YNi2Ge2 in I4/mmm; GGA-PBEsol; near-Fermi-level density of states (DOS, window half-width ≈ 0.2 eV): 0.667 states/eV per atom
film of TaSb₂ (201̄) on Sr₃P₄ (010); r2SCAN+rVV10; smallest cross-interface atomic separation: 2.64 Å; interface dipole potential: 1.73 eV
VNi5 in P-62m; vdW-DF-cx; mean atomic volume: 10.7 Å3/atom
LaLiSb₂ in P4/nmm; r2SCAN+rVV10; imaginary part of the dielectric constant due to interband transitions at 0.5 eV: 15; imaginary part of the dielectric constant due to interband transitions at 0.75 eV: 14; imaginary part of the dielectric constant due to interband transitions at 1 eV: 7.4; imaginary part of the dielectric constant due to interband transitions at 1.25 eV: 6.7; imaginary part of the dielectric constant due to interband transitions at 1.5 eV: 6.4; imaginary part of the dielectric constant due to interband transitions at 2 eV: 9.5